Simulation summary

Zn (10-10)/ML MoSi2N4 by r2SCAN+rVV10 => shift of the vacuum level caused by the 2D overlayer -0.331 eV